{"formula": "rock salt YTe", "sg": "#225", "xc": "r²SCAN+SOC", "unit cell volume (Z = 4) [Å³]": 234.4}
{"formula": "Ba3Sb2P4", "sg": "P21/c", "xc": "r²SCAN", "unit cell volume [Å³]": 1686, "number of formula units Z": 6, "volume per atom [Å³]": 31.22}
{"formula": "Mg3Hg4S5Se2", "sg": "#160", "xc": "r²SCAN", "conventional cell volume (hexagonal axes) [Å³]": 1075, "number of atoms in the cell": 42}
{"formula": "TiFePt2", "sg": "#139", "xc": "r²SCAN", "unit cell volume [Å³]": 115.5, "number of atoms in the cell": 8}
{"formula": "MgPt3O6", "sg": "#65", "xc": "r²SCAN+U", "unit cell volume (Z = 2) [Å³]": 224.0}
{"formula": "Zn2SeO", "sg": "P-4m2", "xc": "MACE-MPA-0 (machine-learned potential)", "volume of the unit cell [Å³]": 136.8, "number of atoms in the cell": 8, "volume per atom [Å³]": 17.10}
{"formula": "ScRhCu2", "sg": "#123", "xc": "MS-B86bl", "cell volume (Z = 1) [Å³]": 56.21, "volume per atom [Å³]": 14.05}
{"formula": "AgIn", "sg": "#156", "xc": "PET-OMat-S (machine-learned potential)", "conventional cell volume (Z = 2) [Å³]": 87.27}
{"formula": "Ga2AlN2As", "sg": "P3m1", "xc": "MACE-MPA-0 (machine-learned potential)", "cell volume V [Å³]": 173.4, "number of atoms in the cell": 12, "volume per atom [Å³]": 14.45}
{"formula": "Sc3ZrCu2", "sg": "#99", "xc": "r²SCAN", "cell volume V (Z = 1) [Å³]": 116.9}
{"formula": "wurtzite InSb", "sg": "#186", "xc": "LDA", "unit cell volume [Å³]": 133.9, "number of atoms in the cell": 4}
{"formula": "SmRh2", "sg": "#227", "xc": "HSEsol", "volume of the unit cell (Z = 8) [Å³]": 414.7}
{"formula": "BaCdO2", "sg": "#62", "xc": "r²SCAN", "volume of the conventional unit cell (Z = 4) [Å³]": 270.7}
{"formula": "Ni4In3", "sg": "#139", "xc": "PBEsol", "cell volume (Z = 2) [Å³]": 208.8, "volume per atom [Å³]": 14.91}
{"formula": "Ge3Cl4F4", "sg": "#5", "xc": "r²SCAN+rVV10", "volume of the unit cell (22 atoms) [Å³]": 475.9, "volume per atom [Å³]": 21.63}
{"formula": "YNi4SnAl2", "sg": "C2/m", "xc": "BEEF-vdW", "volume of the unit cell [Å³]": 255.0, "number of formula units Z": 2}
{"formula": "Cd3Zn4S3Se4", "sg": "#160", "xc": "r²SCAN", "unit cell volume (hexagonal axes) [Å³]": 816.6, "number of formula units Z": 3, "volume per atom [Å³]": 19.44}
{"formula": "V3Ag2", "sg": "#69", "xc": "r²SCAN", "unit cell volume [Å³]": 297.7, "number of atoms in the cell": 20}
{"formula": "NiP2", "sg": "#61", "xc": "r²SCAN", "unit cell volume (24 atoms) [Å³]": 325.4}
{"formula": "C20H22CuO4", "sg": "#2", "xc": "r²SCAN+rVV10", "unit-cell volume (Z = 1) [Å³]": 422.5}
{"formula": "AgZr2", "sg": "#139", "xc": "PET-OMAD-S (machine-learned potential)", "unit cell volume [Å³]": 123.3, "number of formula units Z": 2}
{"formula": "BaSrCeCrO6", "sg": "P1", "xc": "r²SCAN+U", "volume of the conventional unit cell [Å³]": 140.3, "number of formula units Z": 1}
{"formula": "α-ZrF4", "xc": "r²SCAN", "unit cell volume [Å³]": 484.4, "number of formula units Z": 8}
{"formula": "CH3BO2N2", "sg": "#4", "xc": "HSE06+D3", "conventional cell volume (Z = 2) [Å³]": 148.5}
{"formula": "Sc4Zn3CdSn4", "sg": "#44", "xc": "PBEsol", "unit cell volume (24 atoms) [Å³]": 477.8}
{"formula": "Li4Zn4AsP3", "sg": "#215", "xc": "MACE-MPA-0 (machine-learned potential)", "unit cell volume [Å³]": 196.1, "number of formula units Z": 1, "volume per atom [Å³]": 16.34}
{"formula": "ScAg2Al", "sg": "#225", "xc": "PET-MAD-S 1.6 (machine-learned potential)", "unit-cell volume (16 atoms) [Å³]": 282.7}
{"formula": "Y3Co13B2", "sg": "#191", "xc": "r²SCAN", "cell volume V [Å³]": 230.2, "number of atoms in the cell": 18}
{"formula": "Ac3Os", "sg": "#167", "xc": "r²SCAN", "unit cell volume (hexagonal axes) [Å³]": 973.0, "number of atoms in the cell": 24}
{"formula": "Sc6SiGe2Se3", "sg": "#12", "xc": "SG4", "unit cell volume (24 atoms) [Å³]": 478.5, "volume per atom [Å³]": 19.94}
{"formula": "Ga3PAs2", "sg": "#44", "xc": "PET-OMat-S (machine-learned potential)", "volume of the conventional unit cell (12 atoms) [Å³]": 273.4}
{"formula": "Co3Ni2AgIn2", "sg": "#160", "xc": "PET-OMat-S (machine-learned potential)", "conventional cell volume (hexagonal axes, 24 atoms) [Å³]": 338.8}